Calculated properties

Compound & Symmetry & System & Method & Remark & Result & measured \\
\hline
Cu2Au3Sn & Cmmm & - & r2SCAN meta-GGA & - & Debye temperature from elastic constants 155.7 K & - \\
hexagonal Co3GaGe2 & P6/mmm, #191 & - & r2SCAN meta-GGA & - & G 90.0 GPa; elastic modulus (E) 224 GPa; ν 0.24; crystallographic density Dx 7.90 g cm⁻³; K 146 GPa; elastic anisotropy index Aᵁ 0.13 & - \\
hexagonal Ta2Fe3Al & P6_3/mmc, #194 & - & r2SCAN meta-GGA & - & logarithmic volume derivative of the magnetic moment 1.76; K 188 GPa & - \\
rhombohedral SbN9 & R-3, #148 & - & vdW-DF3-opt1 & doubtful: it includes the strain energy of another functional's geometry & heat of formation 0.49 eV/atom & - \\
Ra2CeNbO6 & C2/m & - & HSE06 hybrid DFT & - & max. abs. magnetic moment per Ce atom (within atomic spheres) 0.93 Bohr magnetons & - \\
cubic Be4TeO7 & F-43m, #216 & - & r2SCAN shifted to the HSE06 gap & - & direct absorption onset at α = 10 μm⁻¹ 6.07 eV; optical absorption coefficient for vertical transitions at a wavelength of 589 nm 0.00 per μm; ideal solar conversion efficiency of a 0.5 micron thick PV cell without phonon-assisted absorption 0.0 % & - \\
tetragonal LaCo2GeP & I4mm, #107 & - & r2SCAN meta-GGA & - & density of states at the Fermi level 0.51 per eV per atom & - \\
γ-Ge3N4 & Fd-3m & - & r2SCAN0 & - & average volume per atom 9.6 Å³/atom & - \\
NbO2F & P-1 & - & r2SCAN shifted to the HSE06 gap & - & static index of refraction (electronic only) 2.02; optical dielectric constant 4.07; real refractive index (589 nm) 2.10; optical anisotropy Δn in the long-wavelength limit 0.495; 589 nm birefringence 0.571; Abbe's number 17 & - \\
Ca3IrO6 & R-3 & at 600 K & r2SCAN meta-GGA & - & phonon frequency below which 50% of the heat is carried for a grain size of 100 nm 64 1/cm; phonon frequency below which 90% of the heat is carried for a grain size of 100 nm 188 1/cm & - \\
La2B4O9 & P-1 & - & DD-RSH-CAM with spin-orbit coupling & - & calculated Eg 8.78 eV & - \\
CoSn(SO4)2 & P-1 & - & r2SCAN+U & - & net magnetic moment μ 0.00 μB/atom & - \\
tetragonal ordered AgGa0.5Al0.5Se2 & I-4, #82 & conduction-band electrons & r2SCAN + SOC & - & 300 K Seebeck coefficient when doped to 1e+18 carriers per cubic centimeter -245 uV/K; 300 K Seebeck coefficient when doped to 1e+19 carriers per cubic centimeter -89 uV/K; 300 K Seebeck coefficient when doped to 1e+20 carriers per cubic centimeter -24 uV/K & - \\
monoclinic Ir3Si5 & P2_1/c, #14 & - & r2SCAN shifted to the HSE06 gap & - & static index of refraction (electronic only) 3.98; optical dielectric constant 15.9; real refractive index (589 nm) 5.06; optical anisotropy Δn in the long-wavelength limit 0.083; 589 nm birefringence 0.407; direct absorption onset at α = 1 μm⁻¹ 1.67 eV & Ir3Si5 (P21/c): refractive index 1.676 (at 193.7 nm, polycrystalline film, synchrotron ellipsometry) \\
Sn2TiTe6 & C2/m & - & rev-vdW-DF2 & - & heat of formation -0.29 eV/atom & - \\
orthorhombic SrMg5Zn3 & Cmcm, #63 & - & r2SCAN meta-GGA & - & strontium electric field gradient (Vzz) 1.85 ×10²¹ V/m²; electric field gradient asymmetry η at the strontium nucleus 0.01; absolute value of the nuclear quadrupole coupling constant of strontium 13.6 MHz; Sr NQR frequency ν_NQR (highest line) 2.27 MHz & - \\